Simulation summary

At the G0W0@r2SCAN level, SrCN2 [C2/m] shows a calculated excess of the least direct gap over the band gap by G0W0, before the exciton of 0.64 eV. At the G0W0@r2SCAN level, InGaS3 [Cmc21] shows a calculated excess of the least direct gap over the band gap by G0W0, before the exciton of 0.15 eV. According to G0W0@r2SCAN, GaOF [P41212] has a calculated excess of the least direct gap over the band gap by G0W0, before the exciton of 0.00 eV. According to G0W0@r2SCAN, anhydrous magnesium perchlorate [P21/c] has a calculated excess of the least direct gap over the band gap by G0W0, before the exciton of 0.02 eV. At the G0W0@r2SCAN level, Sr2HoNbO6 [I4/m] (remark: 4f levels left out) shows a calculated excess of the least direct gap over the band gap by G0W0, before the exciton of 0.00 eV. At the G0W0@r2SCAN level, Ca2Ti3O8 [C2/m] shows a calculated excess of the least direct gap over the band gap by G0W0, before the exciton of 0.18 eV. According to G0W0@r2SCAN, Ba2MgO3 [C2/c] has a calculated excess of the least direct gap over the band gap by G0W0, before the exciton of 0.00 eV.